First-principles data

## O5RuTi2 (Pmn21, orthorhombic)
r2SCAN+U results
unit cell volume: 852.8 Å³
number of formula units Z: 10

## BiGe2Pd8 (C2/m, monoclinic)
r²SCAN results
cell volume: 354.9 Å³
number of formula units Z: 2

## orthorhombic SnTi3
r²SCAN results
unit cell volume (16 atoms): 288.2 Å³

## SiSn (F-43m, cubic)
r²SCAN results
cell volume V (8 atoms): 217.7 Å³